Calculated properties

Q: What does r2SCAN+U+rVV10 give for orthorhombic V(O₂)F₃ [Cmcm]?
A: The unit-cell volume (Z = 4) is 313.9 Å³ and the volume per atom is 13.08 Å³.

Q: What does r2SCAN+rVV10 give for trigonal LiTh₂Te₃ (lithium thorium telluride) [P3̄m1]?
A: The unit-cell volume (6 atoms) is 181.6 Å³ and the volume per atom is 30.27 Å³.

Q: What does SevenNet-0 (machine-learned potential) give for Ba3HfZr2O9 [Cmmm]?
A: The unit-cell volume is 456.3 Å³ and the number of formula units Z is 2.

Task: estimate the r2SCAN+D4 result for trigonal Ge₂Sb₂Te₅ [P3m1].
Answer: unit-cell volume (9 atoms) 273.2 Å³